Simulation summary

LuZn2Al2 in Cmmm, No. 65 was studied in r²SCAN, where its magnetic moment equals 0.00 μB per formula unit.

BaIrAs in P-6m2, No. 187 was studied in r²SCAN, where its magnetic moment per formula unit equals 0.00 μB.

BaIrGe3 in Cmcm, No. 63 was studied in r²SCAN, where its net moment equals 0.00 μB/formula unit.

Y2ZrCo2 in P4/mbm, No. 127 was studied in r²SCAN, where its net moment equals 0.00 μB/formula unit.

Within r²SCAN, BaAg2Sn2 in I4/mmm, No. 139 is found to have a total magnetic moment per formula unit of 0.00 μB.

Within PBE, sodium yttrium bromide in P-31c, No. 163 is found to have a net magnetic moment of 0.00 μB/formula unit.

Within r²SCAN, TiW2B6 in R-3m, No. 166 is found to have a magnetic moment of 0.00 μB/formula unit.

VSnS2Se2 in P-3m1, No. 164 was studied in rVV10+SOC (remark: another spin order may be lower), where its total spin moment per formula unit equals 1.04 μB.

Li2MnN in P6/mmm, No. 191 was studied in r²SCAN, where its magnetic moment equals 0.00 μB/formula unit.

Within PBEsol, Fe3N2 in Pnma is found to have a magnetic moment of 4.93 μB/formula unit.

Within PBEsol, FeIr2Co in Pmmn, No. 59 (remark: doubtful; another spin order may be lower) is found to have a total magnetization of 2.39 μB per formula unit.

Bi2Cu2O5 in Pbcm, No. 57 was studied in r2SCAN+rVV10, where its total spin moment equals 0.00 μB per formula unit.

Within r²SCAN, Li2CrH6 in P-62m, No. 189 is found to have a total spin moment of 0.00 μB/formula unit.

Within r2SCAN+rVV10, Ba2InS3Cl in Amm2, No. 38 is found to have a net magnetic moment of 0.00 μB/formula unit.

Hg7Cd24MoTe32 in P-42m, No. 111 was studied in r2SCAN+rVV10, where its net magnetic moment equals 0.00 μB/formula unit.

Within vdW-DF3-opt2, BaZn2O3 in Cmc2_1, No. 36 is found to have a total spin moment of 0.00 μB per formula unit.